DFT results

DFT (r2SCAN) run on rhombohedral LiNb2O4H in R-3m finished: unit-cell volume (hexagonal axes) = 225.6 Å³, number of atoms in the cell = 24